crystal & symmetry & system & theory & result \\
\hline
FeMn$_4$P$_3$ & P6$_3$22, #182 & ISPIN = 1 & DFT-PBE & calculated density 7.08 g/cm^3; E$_{coh}$ 4.29 eV per atom; DOS at the Fermi level 0.71 per eV per atom \\
NaPbSn & P$\bar{6}$m2, #187 & - & DFT-r2SCAN & calculated density 6.86 g/cm^3; formation energy with respect to competing phases 42 meV/atom; E$_{coh}$ 2.54 eV per atom; DOS at the Fermi level 0.33 per eV per atom \\